crystal	space group	case	functional	remark	result
Ba2CaSi6	R-3	-	PET-OMAD-S (machine-learned potential)	-	bulk modulus 55 GPa
ErPdTl	P-62m	-	r2SCAN	4f levels left out	calculated band gap 0.00 eV
Bi2OS2	P4/nmm	Va_S, Wyckoff site 2c, atomic coordinates 0.25, 0.25, 0.81	r2SCAN+rVV10 with HSE06 band edges	-	number of unpaired spins in charge state +2 0.00; number of unpaired spins in charge state +1 1; number of unpaired spins in charge state 0 0.00
orthorhombic bismuth manganite	-	-	r2SCAN+U	-	main component Vzz of the EFG tensor at Bi -12.4 ×10²¹ V/m²; electric field gradient asymmetry η at the bismuth nucleus 0.34; absolute value of eQV_zz/h at the bismuth nucleus 126 MHz; maximum bismuth nuclear quadrupole resonance (NQR) frequency 20.8 MHz; main component Vzz of the EFG tensor at Mn -1.29 ×10²¹ V/m²; electric field gradient asymmetry η at the manganese nucleus 0.73
Na4O8Pt3Rh	C2/m	-	r2SCAN	-	site-averaged Rh spin moment (incl. induced contributions) 1 μ_B
SmMn7O12	Im-3	-	r2SCAN+U	-	avg. Bader charge (Sm) 2.23 e; avg. Bader charge (Mn) 1.81 e; avg. Bader charge (O) -1.24 e
Sc2SeTe	R-3m	-	r2SCAN	-	mean density of states in a window of roughly ±0.2 eV centred on EF 0.554 states/eV per atom; mean Fermi speed 3.252 10⁵ m/s
ErFe4Ge2	P42/mnm	-	r2SCAN	-	avg. Bader charge (Er) 1.57 e; avg. Bader charge (Fe) 0.06 e; avg. Bader charge (Ge) -0.91 e
AcBi2O4Br	P4/mmm	-	r2SCAN	-	E(VB) − E(VB−1) 0.33 eV
a-Hf0.52Sc0.24Si0.17Al0.07O0.738N0.738	-	-	r2SCAN+rVV10	a learned potential made the glass; this method failed its lab check; its conductivities tend to be low	Allen–Feldman thermal conductivity κAF at 300 K 0.777 W/mK; thermal diffusivity D at T = 300 K 0.324 mm²/s
Ca2Bi4Sb	I4/mmm	121Sb Mössbauer spectrum	r2SCAN+rVV10	-	δ(Sb) relative to InSb -2.83 mm/s; signed quadrupole coupling constant (QCC) of Sb -6.25 mm/s; main component Vzz of the EFG tensor at Sb 14.3 ×10²¹ V/m²; electric field gradient asymmetry η at the antimony nucleus 0.00
O4VZr	C2/m	-	r2SCAN+U	-	rms vibrational amplitude of O in the a direction at 298 K 0.087 Å; r.m.s. amplitude of vibration of oxygen parallel to the b axis at 298 K 0.101 Å; √⟨u_c²⟩ of O at 298 K 0.084 Å
hafnium titanate (HfTiO4)	I41/a	Va_Hf	r2SCAN with HSE06 band edges	-	number of unpaired spins in charge state +4 0.00; number of unpaired spins in charge state +3 1; number of unpaired spins in charge state +2 0.00; number of unpaired spins in charge state +1 1; number of unpaired spins in charge state -4 0.00
As2SeTe2	R-3m	-	r2SCAN+rVV10	-	area-normalized exfoliation energy 21.0 meV/Å^2; E_exf 57 meV/atom; monolayer ionization potential 5.03 eV
manganese tetraphosphide (MnP4)	Cc	O_P, 4a site at (0.2, 0.25, 0.44)	r2SCAN with HSE06 band edges	-	trap level Et − Ev (0/-) 1.31 eV; trap depth Ec − Et (0/-) 0.41 eV
Co5GaSc6	Immm	-	r2SCAN	-	ρλ product along the least favorable axis 36.5 ×10⁻¹⁶ Ω m²; current spin polarisation P 78 %